BaSr3Sn4O12 [P-42m] by MACE-MPA-0 (machine-learned potential) → unit cell volume 279.3 Å³, number of formula units Z 1
In6 O12 W1 [R-3, No. 148] by HSE → unit cell volume (hexagonal axes, 57 atoms) 699.4 Å³